[r2SCAN+rVV10] melt-quenched amorphous HfO₂-Ta₂O₅-SiO₂ (molar ratio 76.1:8.7:15.2) (remark: a learned potential made the glass): density = 8.245 g/cm³, Young's modulus = 140.036 GPa, mean coordination of the cations = 6.088, mean bond length = 2.050 Å, formation energy = -3.493 eV/atom
[DFT (r2SCAN)] orthorhombic HfAs (170) surface in Cmcm, No. 63: surface energy = 1.35 J/m²
[DFT (r2SCAN)] triclinic KAu(SO₄)₂ in P-1, No. 2: quadrupole coupling size (S) = 9.27 MHz, highest NQR line (S) = 5.10 MHz
[DFT (r2SCAN)] tetragonal CaZnO₂ in P-4m2, No. 115: hole mass (harmonic mean over directions) = 3.397 m_e
[r2SCAN + spin-orbit coupling] trigonal CsNaPtH₆ in P312, No. 149: valence spin splitting = 190 meV, conduction spin splitting = 3 meV, conduction spin splitting coefficient α = 0.12 eV Å
[DFT (r2SCAN)] SrCeSiO5 in C2/c: energy above hull = 99 meV/atom, cohesive energy = 6.42 eV/atom, density = 4.69 g/cm³
[r2SCAN+rVV10] monoclinic C₁₀H₁₀N₂O₄ in P2₁/c, No. 14: electrons per atom (filled shells, N 2p) = 3.4, band centre from the valence band top (filled shells, N 2p) = -2.23 eV
[DFT (r2SCAN)] monoclinic Rb₂RhO₄ in C2/m, No. 12: Curie Weiss temperature = -28 K